Simulation summary

* Ti₄PdS₈ (R3̄m): HSE06 theoretical energy band gap 0.00 eV
* ZnNiMg₂Ge₂ (P4̄m2): PBEsol theoretical energy band gap 0.00 eV
* HfS₂ (R3̄m): r²SCAN+D3(BJ)+SOC theoretical energy band gap 1.27 eV [experimental value: HfS2 (P-3m1): band gap 1.96 eV (indirect)]
* SnHfS₄ (P3m1), uniaxial strain ∥ [11̄00]: +4.5%: HSE06+D3 theoretical energy band gap 1.94 eV